Ni$_5$ZnGa$_2$ (Cmmm) / r2SCAN with HSE06's edges / Φ$_{Bn}$ on GaN(10$\bar{1}$0) (r2SCAN, HSE06 band edges): 1.34 eV / p-type Schottky barrier height on GaN(10$\bar{1}$0) (r2SCAN with HSE06 band edges): 1.86 eV